Simulation summary

r2SCAN+U gives SrCa4O5 [R-3m] a total spin moment of 0.00 μB/formula unit. DFT (r2SCAN) predicts that Sr2BN2Br [R-3m] has a total spin moment of 0.00 μB/formula unit. r2SCAN+U predicts that tetragonal spinel NiCr2O4 (remark: the magnetic order is undecided) has a total spin moment of 1.00 μB/formula unit. DFT-LDA gives CeMnFeGe2 [I-4m2] (remark: another spin order may be lower) a total spin moment of 2.30 μB/formula unit. DFT (PBEsol) predicts that Ca7Ag16HgTe16 [C2] has a total spin moment of 0.00 μB/formula unit. r2SCAN+rVV10 gives Mg5Se3 [P4/mmm] a total spin moment of 0.00 μB/formula unit. DFT (r2SCAN) gives Cu3Zn4Ga [P-6m2] a total spin moment of 0.00 μB/formula unit. HISS gives MnAlPb [I4mm] (remark: doubtful: it relaxed to a cell whose proportions differ from the given one's by over 8%; another spin order may be lower) a total spin moment of 4.26 μB/formula unit. r2SCAN+rVV10 predicts that K2PtCl6-type Rb2TiCl6 has a total spin moment of 0.00 μB/formula unit. DFT (r2SCAN) predicts that Al4Ge3O12 [P2/m] has a total spin moment of 0.00 μB/formula unit. DFT (r2SCAN) predicts that Mg4MnPd5 [P4/mmm] has a total spin moment of 0.00 μB/formula unit. DFT (r2SCAN) predicts that Zr2Be2Tl [Cmmm] has a total spin moment of 0.00 μB/formula unit. r2SCAN+U gives BaNiAtO6 [C2] a total spin moment of 1.00 μB/formula unit. PBE+U gives V2Sb2Ga2O9 [Pbam] a total spin moment of 0.00 μB/formula unit. DFT (r2SCAN) gives Fr2RbGdF6 [Fm-3m] a total spin moment of 7.0 μB/formula unit. DFT (r2SCAN) gives PmTiSbO6 [P312] (remark: 4f moments left out) a total spin moment of 0.00 μB/formula unit. DFT (r2SCAN) predicts that Mn3Ni7Ge2 [I4/mmm] has a total spin moment of 15.39 μB/formula unit. DFT (r2SCAN) predicts that La3Cu2 [I4/mmm] has a total spin moment of 0.66 μB/formula unit. DFT (r2SCAN) predicts that NaCaAs [Pnma] has a total spin moment of 0.00 μB/formula unit. revTPSS predicts that FePt [Pm-3m] (remark: not the ground state) has a total spin moment of 3.45 μB/formula unit. DFT-LDA predicts that MnFe2Al2In [I4/mmm] (remark: another spin order may be lower) has a total spin moment of 3.89 μB/formula unit. hybrid DFT (HSE06) predicts that TlBO3 [R-3c] has a total spin moment of 0.00 μB/formula unit. PBE+U gives NaMgNiF6 [P-31c] a total spin moment of 0.00 μB/formula unit. DFT (r2SCAN) gives Sc6Co5Ru [Immm] a total spin moment of 0.00 μB/formula unit. DFT (r2SCAN) gives AlB2-type ZrB2 [P6/mmm] a total spin moment of 0.00 μB/formula unit. rSCAN gives TiWCN [P3m1] (remark: another spin order may be lower) a total spin moment of 0.95 μB/formula unit. DFT (r2SCAN) gives AuIn2 [Cmce] a total spin moment of 0.00 μB/formula unit. DFT (r2SCAN) gives Sc2Pt [P-62m] a total spin moment of 0.00 μB/formula unit. DFT (PBEsol) gives PrAg3Sb2 [P-3m1] (remark: another spin order may be lower) a total spin moment of 2.09 μB/formula unit. r2SCAN+rVV10 gives Ba2CuGeSi2 [Fmmm] a total spin moment of 0.00 μB/formula unit. r2SCAN+rVV10 predicts that BaAg2Se2 [P-3m1] has a total spin moment of 0.00 μB/formula unit. r2SCAN+rVV10 predicts that Ti5C3O2 [R-3m] has a total spin moment of 0.00 μB/formula unit.